Computed values

MAX-phase Hf₂SnN by r2SCAN -> plasma frequency 5.62 eV, rms Fermi velocity ⟨v_F²⟩^(1/2) 7.30 ×10⁵ m/s, ρ·λ 12.1 ×10⁻¹⁶ Ω m², minimum unscreened plasma frequency 3.43 eV, plasma frequency along the direction where it is highest 6.44 eV, product of bulk resistivity and mean free path (ρ0λ) along the optimal axis 9.42 ×10⁻¹⁶ Ω m²
BaPd₂Ge (#59) by r2SCAN -> plasma frequency 3.78 eV, rms Fermi velocity ⟨v_F²⟩^(1/2) 6.06 ×10⁵ m/s, ρ·λ 23.6 ×10⁻¹⁶ Ω m², minimum unscreened plasma frequency 0.89 eV, plasma frequency along the direction where it is highest 4.67 eV, product of bulk resistivity and mean free path (ρ0λ) along the optimal axis 15.5 ×10⁻¹⁶ Ω m²
VWRhPt (#47) by r2SCAN -> plasma frequency 6.15 eV, rms Fermi velocity ⟨v_F²⟩^(1/2) 6.50 ×10⁵ m/s, ρ·λ 8.87 ×10⁻¹⁶ Ω m², minimum unscreened plasma frequency 6.13 eV, plasma frequency along the direction where it is highest 6.18 eV, product of bulk resistivity and mean free path (ρ0λ) along the optimal axis 8.53 ×10⁻¹⁶ Ω m²
Ba₂MgGa₃Ge₄ (#115) by r2SCAN -> plasma frequency 4.76 eV, rms Fermi velocity ⟨v_F²⟩^(1/2) 8.77 ×10⁵ m/s, ρ·λ 21.2 ×10⁻¹⁶ Ω m², minimum unscreened plasma frequency 1.02 eV, plasma frequency along the direction where it is highest 5.79 eV, product of bulk resistivity and mean free path (ρ0λ) along the optimal axis 14.6 ×10⁻¹⁶ Ω m²
Ti₃V₃Au₂ (#25) by r2SCAN -> plasma frequency 2.54 eV, rms Fermi velocity ⟨v_F²⟩^(1/2) 2.31 ×10⁵ m/s, ρ·λ 19.5 ×10⁻¹⁶ Ω m², minimum unscreened plasma frequency 2.01 eV, plasma frequency along the direction where it is highest 2.90 eV, product of bulk resistivity and mean free path (ρ0λ) along the optimal axis 15.2 ×10⁻¹⁶ Ω m²
La₅PtAu₂ (#55) by r2SCAN -> plasma frequency 2.22 eV, rms Fermi velocity ⟨v_F²⟩^(1/2) 2.20 ×10⁵ m/s, ρ·λ 24.1 ×10⁻¹⁶ Ω m², minimum unscreened plasma frequency 1.83 eV, plasma frequency along the direction where it is highest 2.58 eV, product of bulk resistivity and mean free path (ρ0λ) along the optimal axis 18.5 ×10⁻¹⁶ Ω m²
LaRh3Si2 (P6/mmm) by r2SCAN -> plasma frequency 4.75 eV, rms Fermi velocity ⟨v_F²⟩^(1/2) 7.92 ×10⁵ m/s, ρ·λ 18.1 ×10⁻¹⁶ Ω m², minimum unscreened plasma frequency 2.80 eV, plasma frequency along the direction where it is highest 7.20 eV, product of bulk resistivity and mean free path (ρ0λ) along the optimal axis 8.49 ×10⁻¹⁶ Ω m²
La₃PtN (#62) by r2SCAN -> plasma frequency 2.32 eV, rms Fermi velocity ⟨v_F²⟩^(1/2) 2.42 ×10⁵ m/s, ρ·λ 23.8 ×10⁻¹⁶ Ω m², minimum unscreened plasma frequency 2.06 eV, plasma frequency along the direction where it is highest 2.54 eV, product of bulk resistivity and mean free path (ρ0λ) along the optimal axis 20.4 ×10⁻¹⁶ Ω m²